Calculated properties

According to r²SCAN, Ta2BS (#194) has an energy above the convex hull of 20 meV atom⁻¹, a cohesive energy of 7.21 eV atom⁻¹, an electronic density of states at the Fermi level N(EF) of 0.28 per eV per atom, a bare linear specific-heat coefficient γb of 2.64 mJ/(mol K²), a volumetric mass density of 11.98 g/cm³ and an E_form (SOC) of -0.941 eV atom⁻¹.
According to r²SCAN, HoNiAl4 (#63) has an energy above the convex hull of 0.0 meV atom⁻¹, an electronic density of states at the Fermi level N(EF) of 0.32 per eV per atom, a bare linear specific-heat coefficient γb of 4.50 mJ/(mol K²) and a volumetric mass density of 5.44 g/cm³.